{"compound": "Sr3V2O3S4", "space_group": "P63", "method": "r2SCAN", "V 3d electron count per atom (filled states)": 3.3, "barycentre of the filled part of the V 3d band referenced to the valence band edge E_v [eV]": -3.59, "O 2p electron count per atom (filled states)": 4.9, "barycentre of the filled part of the O 2p band referenced to the valence band edge E_v [eV]": -4.73, "S 3p electron count per atom (filled states)": 5.0, "barycentre of the filled part of the S 3p band referenced to the valence band edge E_v [eV]": -2.85}
{"compound": "SrLaGa4", "space_group": "P6/mmm", "method": "r2SCAN", "volume per atom [Å³ per atom]": 24.8}
{"compound": "MnGe4S5", "space_group": "I4", "system": "spins alternating (110) planes", "method": "PBEsol", "total magnetic moment per atom [μB/atom]": 0.00}
{"compound": "Au5In8Sb2", "space_group": "Cm", "system": "neutral In vacancy (site 4 of 8), 45-atom cell", "method": "r2SCAN+SOC", "remark": "doubtful", "density of states within about 0.4 eV of the Fermi energy [states/eV per atom]": 0.310}